First-principles data

When MgGa<sub>2</sub>TeS<sub>6</sub> in C2/c is calculated with r²SCAN, the cell volume per atom is 21.8 Å3/atom.

We ran r²SCAN on Mg<sub>8</sub>PtGe<sub>2</sub> in C2/m and found that its cell volume per atom is 19.6 Å3/atom.

When RbGeH3 in R3m is calculated with PET-OMAD-S (machine-learned potential), the cell volume per atom is 17.6 Å3/atom.

When Sr<sub>2</sub>Mg<sub>3</sub>AgSn<sub>4</sub> in P-4m2 is calculated with r²SCAN, the cell volume per atom is 27.3 Å3/atom.